When Y3SbTe2 (Immm) is calculated with HSEsol, the density of states within about 0.2 eV of the Fermi level is 0.388 states/eV per atom.

When CaU(PO4)2 (Pnma) is calculated with r2SCAN+U, the net magnetic moment is 0.17 μB/atom.

When rhombohedral ordered Sr$_{0.5}$Ca$_{1.5}$Zn$_3$Ga (No. 160) is calculated with r2SCAN+SOC, the theoretical band gap is 0.00 eV.

When trigonal BaZn$_2$MgSi$_2$O$_8$ (No. 147) is calculated with DFT-r2SCAN, the formation energy is -2.74 eV/atom.

We ran r2SCAN+rVV10 with HSE06 band edges on a vertical PtSe$_2$/PtS$_2$ heterostructure of monolayers and found that its electron barrier from the lower sheet into the upper is 0.110 eV.

When triclinic NaCuZr$_2$F$_{11}$ (No. 2) is calculated with DFT-r2SCAN, the formation energy is -3.48 eV/atom.

We ran DFT-r2SCAN on CaTa2F11 (Ibam) and found that its log moment slope with log volume is 0.03 and its hydrostatic bulk modulus is 66.0 GPa.

When tetragonal Sr$_2$IrAuN (No. 123) is calculated with DFT-r2SCAN, the states at the Fermi level is 0.36 per eV per atom.

We ran r2SCAN with HSE06's shift on amorphous Ta84Ge16 oxide (remark: a learned potential made the glass) and found that its theoretical Tauc gap is 4.687 eV and its refractive index at 633 nm is 2.027.

We ran r2SCAN+rVV10 on 31.6Al$_2$O$_3$-52.6GeO$_2$-15.8ZrO$_2$ glass (mol%) (remark: a learned potential made the glass) and found that its harmonic heat capacity (100 K) is 0.200 J/(g K), its harmonic heat capacity (150 K) is 0.325 J/(g K), its harmonic heat capacity (200 K) is 0.430 J/(g K), its harmonic heat capacity (250 K) is 0.513 J/(g K), its harmonic heat capacity (300 K) is 0.579 J/(g K) and its harmonic heat capacity (400 K) is 0.668 J/(g K).

When CuOF2 (C2/m) is calculated with r2SCAN+rVV10, the mean Bader basin volume (Cu) is 9.7 Å³, the mean Bader basin volume (O) is 14.1 Å³ and the mean Bader basin volume (F) is 13.0 Å³.

We ran r2SCAN+rVV10 on orthorhombic CsIn$_7$S$_9$ (No. 59) and found that its mean on site force constant (Cs) is 24 N/m, its mean on site force constant (In) is 137 N/m and its mean on site force constant (S) is 116 N/m.